MgCr3Pd12 in P4/mmm
functional: DFT (r2SCAN)
magnetic moment: 0.00 μB/formula unit

MoZrO₄ in Cmmm
functional: HISS
net magnetic moment per formula unit: 2.00 μB

Sn₂Nb in I4/mcm
functional: DFT (r2SCAN)
total spin moment per formula unit: 0.00 μB

ZrTaFe2 in P4/mmm
functional: DFT-PBEsol
remark: other calculations of this phase find no net moment
total spin moment: 1.00 μB/formula unit

Sr2InOsO6 in P21/c
functional: DFT (r2SCAN)
total spin moment: 0.00 μB per formula unit

Ti3Mn4Os2Si3 in Imm2
functional: DFT-PBE
total magnetic moment per formula unit: 3.83 μB

Co4Fe4PdPt3Ni4 in C2/m
functional: BEEF-vdW
remark: another spin order may be lower
total spin moment: 22.19 μB per formula unit

V₂Tl₃RbO₇ in P3m1
functional: DFT (r2SCAN)
magnetic moment per formula unit: 0.00 μB